DFT results

r2SCAN gives a random solid solution of Zr0.5Sc0.5B12 (Fm-3m, cubic) a ΔH_mix of -0.8 meV per atom, an interaction parameter Ω of -0.040 eV per shared site, a crystallographic density D_x of 3.25 g/cm^3 and a unit-cell volume increase over the Vegard value of -0.2 %.
r2SCAN+rVV10 gives trigonal Ho2O2Se (01-11) covered by rutile-type IrO2 (100) (remark: this method failed a lab check: work of separation) a work of interfacial separation of 1.62 J/m2.